Computed values

Formula; Symmetry; Method; Remark; K0 [GPa]
monoclinic AgF5Si; C2/c; r2SCAN meta-GGA; -; 42
tetragonal CuGa2Rh4Zn; P4/mmm; r2SCAN meta-GGA; -; 212
tetragonal Rh4WZn3; P4/mmm; r2SCAN meta-GGA; -; 222
tetragonal GeHf2O8Zr; I-42m; r2SCAN meta-GGA; -; 224
tetragonal AuPdPtSc; I-4m2; r2SCAN meta-GGA; -; 169
ThPt2; I4/mmm; r2SCAN meta-GGA; -; 159
Fr2NaCoH6; P-3m1; r2SCAN meta-GGA; -; 13
HfFe3; P63/mmc; r2SCAN meta-GGA; -; 159
monoclinic Br4HfI2Rb2; C2/m; PET-OMat-S (machine-learned potential); -; 6
triclinic HfS4Se4Sn2Ti; P1; rVV10; doubtful: it relaxed to a cell whose proportions differ from the given one's by over 8%; 31
rhombohedral VZn6; R-3; r²SCAN+rVV10; -; 99
rhombohedral Ba4Ca8Sr; R-3m; r2SCAN meta-GGA; -; 13
cubic N8ScZr6; Fm-3m; r2SCAN meta-GGA; -; 240
tetragonal Mg3PdY4; P4/mmm; r2SCAN meta-GGA; -; 51
rhombohedral Mg5S4Se; R-3m; r2SCAN meta-GGA; -; 77
trigonal HfI6V; P-31m; rVV10; not the ground state; 16
Mn7InN2; P4/mmm; r2SCAN meta-GGA; -; 108
hexagonal GaPdSc; P-6m2; r2SCAN meta-GGA; -; 110
CaCo2O4; P21/m; r²SCAN+rVV10; -; 168
trigonal AlIn2Pd2; P-3m1; r2SCAN meta-GGA; -; 118
D03 Fe3Si; -; r2SCAN meta-GGA; -; 176
Mo2Rh; I4/mmm; r2SCAN meta-GGA; -; 280
Zr3C2As; P63/mmc; r2SCAN meta-GGA; -; 187
tetragonal OSZn2; I-42d; GGA-PBEsol; -; 106
monoclinic Ag2O8Pt3; C2/m; r2SCAN meta-GGA; -; 111
tetragonal ScSi4Te4Zr3; P4mm; r²SCAN+rVV10; -; 51
monoclinic F4Ti; P21/c; r²SCAN+rVV10; -; 28
monoclinic Cu2GeS3; -; r2SCAN meta-GGA; -; 82
monoclinic C13H17BCl2N2; Cc; r²SCAN+rVV10; -; 11
Ba3Ag4Ge4; Immm; r2SCAN meta-GGA; -; 52
monoclinic Ba2PSb2Sn2; C2/m; r²SCAN+rVV10; -; 37
monoclinic Mg2O7Sb2; C2/m; HSE06 hybrid DFT; -; 91